Task: estimate the r2SCAN+rVV10 result for amorphous Sb33Te35Se32 (remark: a learned potential made the glass; this method failed its lab check; its conductivities tend to be low).
Answer: Allen-Feldman thermal conductivity (100 K) 0.157 W/(m K), Allen-Feldman thermal conductivity (150 K) 0.165 W/(m K), Allen-Feldman thermal conductivity (200 K) 0.168 W/(m K), Allen-Feldman thermal conductivity (250 K) 0.170 W/(m K), Allen-Feldman thermal conductivity (400 K) 0.172 W/(m K) and Allen-Feldman thermal conductivity (500 K) 0.172 W/(m K)